Q: What does PBEsol give for Mg4SSeTe2 (space group P-42m, #111)?
A: The conventional cell volume is 228.1 Å³, the number of formula units Z is 1 and the volume per atom is 28.51 Å³.

Task: estimate the r2SCAN result for Na4Ag3Al10Si4 (space group I4/mmm).
Answer: unit cell volume (Z = 2) 827.4 Å³

Q: What does r2SCAN+rVV10 give for antiperovskite Sr3GeO (space group Pnma, #62)?
A: The unit cell volume (Z = 4) is 508.4 Å³.

Q: What does SevenNet-0 (machine-learned potential) give for Ag2CdGeSe2Te2 (space group C2, #5)?
A: The unit cell volume (16 atoms) is 483.9 Å³.

Task: estimate the HSE06+D3(BJ) result for TiBr2Cl (space group P1, #1).
Answer: unit cell volume (8 atoms) 209.3 Å³

Q: What does HSE06+D3 give for ScSn2SbS6 (space group Pmn21, #31)?
A: The unit cell volume is 441.6 Å³ and the number of atoms in the cell is 20.

Task: estimate the r2SCAN result for Fe8Co3Rh5 (space group Pm-3m, #221).
Answer: conventional cell volume (Z = 1) 204.2 Å³

Q: What does MACE-MPA-0 (machine-learned potential) give for Pt3In3BC (space group Amm2)?
A: The conventional cell volume is 355.9 Å³, the number of atoms in the cell is 16 and the volume per atom is 22.24 Å³.

Task: estimate the r2SCAN result for Pd (palladium) (space group R-3m, #166).
Answer: volume of the conventional unit cell (hexagonal axes) 134.6 Å³ and number of atoms in the cell 9

Task: estimate the r2SCAN+U result for Al2Mo4O9 (space group P321, #150).
Answer: unit cell volume 321.0 Å³ and number of atoms in the cell 30

Q: What does PBEsol give for LiNb2ReIn2 (space group P4/mmm, #123)?
A: The unit cell volume is 105.4 Å³, the number of formula units Z is 1 and the volume per atom is 17.56 Å³.

Task: estimate the PET-OMat-S+D3(BJ) (machine-learned potential) result for BeZn7S5Se3 (space group P3m1, #156).
Answer: conventional cell volume 318.3 Å³ and number of formula units Z 1